Compound; Space group; Method; Remark; Result
Na₆HCl₃; P4mm; r2SCAN+rVV10; -; "unit cell volume 235.1 Å³; number of atoms in the cell 10"
KIrS₂; R3̄m; r2SCAN; -; "volume of the conventional unit cell (hexagonal axes) 239.5 Å³; number of atoms in the cell 12; volume per atom 19.96 Å³"
CaZn2F6; Pbcn; r2SCAN+rVV10; -; unit cell volume (36 atoms) 430.9 Å³
Ba₂Zn₃Ga₅; Ibam; r2SCAN; -; "cell volume V 879.6 Å³; number of atoms in the cell 40"
Mn₃AsTe₄; I4̄2m; PBEsol; not the ground state; "unit cell volume (16 atoms) 487.5 Å³; volume per atom 30.47 Å³"
Ni₃Zn; C2/m; r2SCAN; -; "unit-cell volume 88.08 Å³; number of atoms in the cell 8; volume per atom 11.01 Å³"
ordered Hf₀.₇₅Zr₂.₂₅O; R32; r2SCAN; -; "unit cell volume (hexagonal axes) 851.5 Å³; number of atoms in the cell 48"
Sr₂HfSnO₆; P4/m; MACE-MPA-0 (machine-learned potential); -; "cell volume (Z = 1) 138.2 Å³; volume per atom 13.82 Å³"
ordered Ta₀.₅Nb₀.₅Pt₃; P4/mmm; PET-OMat-S (machine-learned potential); -; "volume of the conventional unit cell 127.8 Å³; number of atoms in the cell 8"
ordered In₀.₂₅Al₀.₇₅As; P4̄3m; PET-MAD-S 1.6 (machine-learned potential); -; "unit-cell volume 193.5 Å³; number of atoms in the cell 8; volume per atom 24.18 Å³"
half-Heusler ZrNiSn; -; MACE-MPA-0 (a learned potential that was trained on PBE), at its own relaxed structure and not DFT's; -; cell volume V (Z = 4) 232.0 Å³
Be₃B₇N₇Te₃; P3̄; r2SCAN; -; unit cell volume (80 atoms) 1100 Å³
IrPt₂; Cmcm; r2SCAN; -; "unit cell volume (12 atoms) 179.0 Å³; volume per atom 14.92 Å³"
Mn₄Co₃Ni; Fmm2; PBEsol; -; "volume of the conventional unit cell 321.9 Å³; number of atoms in the cell 32"
Ge₃S₅; P2₁/c; r2SCAN+rVV10; -; cell volume (64 atoms) 1537 Å³
Ge₂InSbTe₅; Cm; PBEsol; -; "volume of the conventional unit cell (Z = 2) 524.4 Å³; volume per atom 29.14 Å³"